First-principles data

CuRu<sub>5</sub>V<sub>3</sub>Ge (Cm) / r2SCAN meta-GGA / net magnetic moment: 0.00 μB/formula unit
BeTeO<sub>4</sub> (I-4) / HSE06 hybrid DFT / net magnetic moment: 0.00 μB/formula unit
CoSrF<sub>5</sub> (P2<sub>1</sub>/c) / r²SCAN+U / net magnetic moment: 0.00 μB/formula unit
CuY<sub>3</sub>O<sub>5</sub> (R-3) / r2SCAN meta-GGA / net magnetic moment: 0.00 μB/formula unit